DFT results

[r2SCAN+rVV10] Rb2KIrBr6 (Fm-3m): theoretical band gap = 2.01 eV
[r2SCAN+rVV10] AlV2Se4 (P-1): theoretical band gap = 0.60 eV